According to r²SCAN, BeZnGe2As4 (space group I-42m) has a ΔH_f of -0.2 eV/atom.
According to PET-OMAD-S (machine-learned potential), Zr3C2 (space group R-3c, rhombohedral) has a ΔH_f of -0.7 eV/atom.
According to PBEsol, Fr4BiAsP4 (space group Fmm2) has a ΔH_f of -0.3 eV/atom.
At the r²SCAN+rVV10 level, Na3NdHo2Se6 (space group C2/m) shows a ΔH_f of -2.0 eV/atom.
According to r²SCAN, TcYN2 (space group Pnma, orthorhombic) has a ΔH_f of -1.1 eV/atom.
At the r²SCAN level, Y2La4O9 (space group P2_1/c, monoclinic) shows a ΔH_f of -3.7 eV/atom.
At the r²SCAN level, Rh4Zn3Si (space group I4/mmm) shows a ΔH_f of -0.6 eV/atom.
According to PBEsol, Sn3Ti10Sb3 (space group P-62m, hexagonal) has a ΔH_f of -0.5 eV/atom.